First-principles data

- In4AlAs4Sb [R3m, No. 160], +1.5% [1-100]/[11-20] shear strain: HISS calculated smallest valence-to-conduction band gap at the same k-point 0.879 eV, strain-induced change in total energy 0.740 meV/atom, stress in shear 0.564 GPa
- Th3P4-type La3Te4: Eliashberg theory (on r2SCAN's linear response, with PBEsol's spin-orbit correction) Sommerfeld constant from r2SCAN with any spin-orbit coupling correction included 32.99 mJ/(mol K²), anisotropic Eliashberg T_c (r2SCAN, with any spin-orbit correction) 5.1 K, dimensionless e-ph coupling constant 0.92, isotropic Eliashberg T_c (r2SCAN, SOC-corrected where applicable) 4.9 K, superconducting gap variation across the Fermi surface (r2SCAN, SOC-corrected where applicable) 20 %, defect-free London length λ_L calculated with r2SCAN, including the spin-orbit correction if any 138 nm